Formula & Symmetry & System & Functional & Remark & Result \\
\hline
Co$_{4}$Rh$_{3}$Ir$_{2}$ & C2/m & - & r²SCAN & - & intraband plasma frequency 4.64 eV; root mean square (RMS) electron velocity on the Fermi surface 3.73 ×10⁵ m/s; bulk resistivity × electron mean free path 9.58 ×10⁻¹⁶ Ω m²; smallest intraband plasma frequency 2.82 eV; maximum plasma frequency 6.24 eV; resistivity–mean free path product along the best axis 5.72 ×10⁻¹⁶ Ω m² \\
Bi substituting for Ge or Si at the C49-TiSi$_{2}$(010)/Si$_{0.5}$Ge$_{0.5}$(001) interface & - & sheet concentration of 0.81×10¹⁴ atoms/cm² & r²SCAN & the reference site may not be converged; an idealized interface; this method failed its lab check & E$_{seg}$ (relative to bulk Si$_{0.5}$Ge$_{0.5}$) -1.07 eV; dopant energy at the interface minus that in bulk C49-TiSi$_{2}$ -2.59 eV \\
CuMnTeO6 & P42nm & - & r²SCAN & - & mean atomic volume 10 A^3/atom \\
CoRhGe & P4/nmm & - & r²SCAN & - & intraband plasma frequency 3.20 eV; root mean square (RMS) electron velocity on the Fermi surface 3.97 ×10⁵ m/s; bulk resistivity × electron mean free path 22.2 ×10⁻¹⁶ Ω m²; smallest intraband plasma frequency 2.32 eV; maximum plasma frequency 3.56 eV; resistivity–mean free path product along the best axis 18.0 ×10⁻¹⁶ Ω m² \\
AgBS$_{2}$ & P2$_{1}$ & - & r²SCAN & signs depend on the cell's orientation & clamped-ion electro-optic coefficient r$_{43}$ -4.52 pm/V; clamped-ion electro-optic coefficient r$_{32}$ -3.81 pm/V; clamped-ion electro-optic coefficient r$_{22}$ 1.25 pm/V; clamped-ion electro-optic coefficient r$_{12}$ -1.02 pm/V; clamped-ion electro-optic coefficient r$_{63}$ -0.20 pm/V; clamped-ion electro-optic coefficient r$_{61}$ -0.89 pm/V \\
SrYCoO$_{4}$ & I4mm & - & r2SCAN+U & - & K$_{0}$ 171 GPa \\
SrAl$_{3}$(BO$_{3}$)$_{4}$ & R32 & - & r²SCAN & - & J$_{s}$ 0.062 T \\
Tl$_{3}$U$_{2}$VS$_{6}$ & C2/m & - & r²SCAN & - & formation enthalpy -1.2 eV atom⁻¹ \\
MgPt$_{4}$CuGa$_{2}$ & R-3m & - & r²SCAN & - & electric field gradient V$_{zz}$ at Mg 0.07 ×10²¹ V/m²; asymmetry parameter of the electric field gradient at Mg 0.00; modulus of the magnesium nuclear quadrupole coupling e²Qq/h 0.336 MHz; highest Mg NQR frequency 0.101 MHz; electric field gradient V$_{zz}$ at Cu -0.23 ×10²¹ V/m²; asymmetry parameter of the electric field gradient at Cu 0.00 \\
Ti$_{2}$ZnN MAX phase & - & - & r²SCAN & - & ħΩ_p 3.7 eV; rms electron speed at E$_{F}$ 0.38 ×10⁶ m/s; ħω_ln 18 meV; ħω̄_2 30 meV; electron-phonon coupling constant λ times mean square phonon energy 420 meV²; median phonon energy weighted by α²F(ω)/ω 16 meV \\
C7H12AgBrN2O7S & P-1 & - & r2SCAN+rVV10 & - & splitting of the top two valence bands 0.04 eV \\
GeSi$_{2}$P$_{4}$ & P-1 & - & r2SCAN+rVV10 & - & ρ$_{calc}$ 3.54 g cm⁻³; energy above the convex hull of competing phases 32 meV per atom; atomisation energy per atom 4.10 eV atom⁻¹; DOS at E$_{F}$ 0.09 per eV per atom \\